When triclinic Ta3V5O15 (#2) is calculated with r2SCAN+U, the crystal density is 6.80 g/cc and the signed distance to the hull of all other phases (positive above) is 28 meV/atom. When monoclinic GaAlNSb (#10) is calculated with r2SCAN, the crystal density is 4.456 g/cc, the mean distance to the closest neighbouring atom is 2.021 Å, the lattice constant a is 6.443 Å, the unit cell dimension b is 3.159 Å, the cell length c is 8.618 Å and the interaxial angle β in the conventional cell is 99.04 deg. When orthorhombic ScRhSi2 (#62) is calculated with r2SCAN + SOC (remark: The undoped crystal's own electrons and holes change the coefficient by 10 μV/K or more up to 10²¹ per cm³ at 300 K, up to 10²¹ at 600 K and up to 10²¹ at 900 K, and the second set's often at heavier doping and lower temperature too. Those values hang on the overlap, and on giving electrons and holes the same relaxation time. HSE06 gives these bands no gap), the σ/τ (undoped, 300 K) is 120 ×10¹⁸ per Ω m s, the σ/τ (undoped, 600 K) is 120 ×10¹⁸ per Ω m s and the σ/τ (undoped, 900 K) is 120 ×10¹⁸ per Ω m s. When RuZn6 (Fm-3m) is calculated with SCAN+rVV10, the density of states within about 0.4 eV of the Fermi energy is 0.329 states/eV per atom. We ran HSE06 on a trigonal NiInGaF6(11-20) slab (#149) (F-terminated, with F beneath, from the bulk band edges) and found that its E_vac − E_VBM is 6.77 eV. We ran r2SCAN+rVV10 shifted to the HSE06 gap on Rb2Ag2SrCl6 (C2/m) and found that its refractive index in the long-wavelength limit is 1.68, its ε_inf is 2.82, its refractive index at 589 nm is 1.71, its birefringence in the long-wavelength limit is 0.055, its birefringence (λ = 589 nm) is 0.059 and its Abbe number (ν_d) is 38. When the point defect Hf_Y in monoclinic SrYF5 (#15) is calculated with r2SCAN with HSE06 band edges, the photoluminescence linewidth at 300 K for recombination of a valence-band hole with the defect in charge state 0 is 0.78 eV. When SnSiP2 (I-42d) is calculated with HISS, the computed bandgap energy is 0.00 eV. When GdNiBi (F-43m) is calculated with r2SCAN, the mean vibrational frequency is 117 cm⁻¹, the Debye temp. (from avg. phonon frequency) is 225 K, the largest phonon band gap is 0 cm⁻¹, the phonon zero-point energy E_ZP is 21.8 meV/atom and the c_V(298 K) is 0.171 J/(g K). When monoclinic Rb2TeS4 (#12) is calculated with HSE06, the computed lowest direct bandgap is 2.46 eV and the computed band gap including spin-orbit coupling is 2.31 eV. When rhombohedral RbAuCl2 (#166) is calculated with r2SCAN+rVV10, the average volume of rubidium atoms by Bader partitioning is 28.4 Å^3, the average volume of gold atoms by Bader partitioning is 37.1 Å^3 and the average volume of chlorine atoms by Bader partitioning is 33.7 Å^3. We ran r2SCAN on Pd3Pt2In (P21/m) and found that its occupation n_4d per Pd atom is 9.3, its Pd 4d-band center vs. E_F (occupied states) is -2.63 eV, its occupation n_5d per Pt atom is 9.0, its Pt 5d-band center vs. E_F (occupied states) is -2.84 eV, its occupation n_5s per In atom is 1.1 and its In 5s-band center vs. E_F (occupied states) is -6.70 eV.